compound	space group	method	result
triclinic H3BO3	P-1, no. 2	r2SCAN+D4	unit cell volume 124.0 Å³; number of atoms in the cell 14
orthorhombic Ba2InSbSe5	Cmc21, no. 36	DFT-HSE06	conventional cell volume 1097 Å³; number of formula units Z 4
trigonal Ta2Sn3SSe9	P3m1, no. 156	rev-vdW-DF2	unit cell volume 362.3 Å³; number of atoms in the cell 15; volume per atom 24.15 Å³
monoclinic Li2TeO4	P21/c, no. 14	r2SCAN+rVV10	unit-cell volume (56 atoms) 590.8 Å³
tetragonal ZrWO5	I4mm, no. 107	DFT-r2SCAN	unit cell volume (14 atoms) 274.4 Å³
trigonal Hf2W7	P-3m1, no. 164	DFT-PBEsol	volume of the unit cell (9 atoms) 148.0 Å³
tetragonal AgCu2InS4	I-42m, no. 121	DFT-PBEsol	conventional cell volume (Z = 2) 319.6 Å³
Ho2InGe2	P4/mbm	DFT-r2SCAN	volume of the conventional unit cell (10 atoms) 222.8 Å³
TaMo2O6	P42/mnm	DFT-r2SCAN	unit cell volume 207.9 Å³; number of atoms in the cell 18
rhombohedral InGa4NAs4	R3m, no. 160	PET-MAD-S 1.6 (machine-learned potential)	unit cell volume (hexagonal axes, Z = 3) 636.5 Å³
La2Al3Ge	Pmm2	r2SCAN+D3(BJ)	unit-cell volume 145.5 Å³; number of formula units Z 1
monoclinic K2LaSmSe4	P2/m, no. 10	r2SCAN+rVV10	unit cell volume 245.8 Å³; number of atoms in the cell 8
tetragonal CaMgBiH	P4/nmm, no. 129	SevenNet-l3i5 (machine-learned potential)	conventional cell volume 182.6 Å³; number of atoms in the cell 8; volume per atom 22.83 Å³
tetragonal Ga5P2As2Sb	I-4m2, no. 119	GFN1-xTB (tight binding)	unit-cell volume 485.3 Å³; number of formula units Z 2
tetragonal CsLiCdSe2	I-4m2, no. 119	TM	volume of the conventional unit cell (Z = 2) 276.3 Å³; volume per atom 27.63 Å³
Au2Al	P63/mmc	PET-OMat-S (machine-learned potential)	volume of the unit cell (6 atoms) 106.2 Å³